DFT results

## SrIrRh in Imma, orthorhombic
HSE06 results
calculated electronic band gap: 0.00 eV

## C6H12ClNO3 in P21
HSE06 results
calculated electronic band gap: 6.20 eV

## CaBi2Te4 in R-3m, at 300 K
r2SCAN+rVV10 results
median heat-carrier speed in the least thermally conductive direction: 0.69 km/s
median relaxation time τ of the heat carriers in the most thermally resistive direction: 43 ps

## BaHOBr in P6_3mc, hexagonal
r2SCAN+D3(BJ) results
formation energy per atom: -2.29 eV atom⁻¹

## MgZnTe2 in I-42d, tetragonal, vanadium replacing Mg
r2SCAN+rVV10 with HSE06 band edges results
ZPL of the conduction-band-to-defect transition (initial charge state +1): 1.75 eV
Franck–Condon shift for electron capture at charge +1: 0.28 eV
average vibrational quantum for electron capture by a centre of charge +1: 19 meV
lower-bound Huang-Rhys factor for capture of an electron by the defect with charge +1: 15.1
classical electron capture barrier ΔE_b (initial charge +1): 1.93 eV
emission peak energy for radiative electron capture in charge state +1: 1.47 eV

## Sr2MgIr4Sn3 in P-4m2, tetragonal
r²SCAN results
electronic DOS at the Fermi energy: 0.38 per eV per atom

## FeAu in P4/mmm
r2SCAN+SOC results
Au orbital moment for magnetization along the c axis: 0.027 Bohr magnetons

## NiGaTeO6 in P-31c
r2SCAN+U results
ratio of bulk to shear moduli (K/G): 2.01
longitudinal acoustic velocity: 6.48 km/s
shear sound velocity: 3.54 km/s
v_m: 3.95 km/s
θ_D: 534 K
amorphous limit of the lattice thermal conductivity: 1.6 W/(m K)

## Li3Sr2US6 in C2/m
r²SCAN results
average partial charge on lithium by Bader partitioning: 0.91 e
average partial charge on strontium by Bader partitioning: 1.53 e
average partial charge on uranium by Bader partitioning: 2.18 e
average partial charge on sulfur by Bader partitioning: -1.33 e

## La4Ir3Pd in Pmm2, orthorhombic
r²SCAN results
stiffness coefficient c11: 126 GPa
stiffness coefficient c12: 82.4 GPa
stiffness coefficient c13: 62.6 GPa
stiffness coefficient c22: 114 GPa
stiffness coefficient c23: 85.7 GPa
stiffness coefficient c33: 115 GPa

## La3Au2Sn2 in C2/m
r²SCAN results
calculated electronic band gap: 0.00 eV

## BaSn2Cl6 in C2/m, 119Sn Mössbauer spectrum
r2SCAN+rVV10 results
isomeric shift of Sn referred to CaSnO3 or SnO2: 3.73 mm/s
tin quadrupole splitting Δ: 1.16 mm/s
electric field gradient (EFG) V_zz at tin nuclei: -14.0 ×10²¹ V/m²
Sn-site field-gradient asymmetry parameter: 0.03

## orthorhombic CuSe2 (010)/cubic Au (111) junction, fit 2
r2SCAN+rVV10 results
work per unit area to separate the interface into two free surfaces: 1.04 J m⁻²
shortest interfacial contact distance: 2.54 Å
contact potential: -0.0952 eV

## MgPd8 (110) surface in I4/mmm, tetragonal, d_slab = 11.7 Å
r²SCAN results
WF: 4.98 eV

## C13H8BrI2NO in P-1, triclinic
r2SCAN+rVV10 results
effective mass of holes at 9° to the ac-plane normal: 1.2 m₀
hole effective mass m_h* at 7° from [100]: 5.2 m₀

## Cu2ScInO4 in P-3m1, trigonal, Sc-site vacancy, Δμ at the growth limit of lowest defect ΔH_f
r2SCAN with HSE06 band edges results
remark: further charges may be stable
ΔH_f (E_F = E_VBM + E_g/2): 3.96 eV

## TiVCl4 in P2/c, monoclinic
r2SCAN+rVV10 results
remark: the magnetic order is undecided
maximum local magnetic moment: 2.40 Bohr magnetons
J_s: 0.09 T
min(E_non-FM) − E_FM: -73 meV per magnetic atom

## Zr4W3Re5 (10-1) surface in Pm, monoclinic
r²SCAN results
E_surf: 2.91 J m⁻²

## Ag2MgIn4Te4Se4 in P-42m
r2SCAN+D4 results
net magnetization: 0.00 μB per atom

## Cu6Au5Zn in Immm
r²SCAN results
electronic DOS at the Fermi energy: 0.27 per eV per atom

## C12H22Br2 in C2/c, monoclinic
r2SCAN+rVV10 shifted to the HSE06 gap results
long-wavelength index of refraction: 1.75
high-frequency dielectric constant ε_∞: 3.07
real part of the complex refractive index at 589 nm: 1.80
zero-frequency electronic birefringence Δn(0): 0.240
birefringence at 589 nm: 0.312
ν_d: 19

## SrBiS2F in P4/nmm, tetragonal, F-site vacancy
DD-RSH-CAM results
remark: By its imaginary polar vibration the perfect crystal would distort at 0 K, and these numbers are for the undistorted form
(+/0) defect level above the top of the valence band: 1.17 eV
(+/0) defect level below the bottom of the conduction band: 0.00 eV

## Ti3Ta2Mn3 in Immm
r²SCAN results
distance between the nearest titanium and manganese atoms: 2.60 Å
NN Ta–Ta separation: 2.72 Å

## TaWMo4 in Cmmm, (100) surface, 8.9 Å film
PBEsol results
DOS near E_F (about ±0.2 eV): 0.766 states/eV per atom